When Cs2CrTe2 (space group #132) is calculated with DFT-r2SCAN, the volume per atom is 44.2 A^3/atom.

We ran DFT-r2SCAN on LaCuO3 (space group #204) and found that its ρ is 7.30 g/cc, its energy above the lowest-energy combination of other phases is 15 meV per atom and its E_coh per atom is 5.52 eV/atom.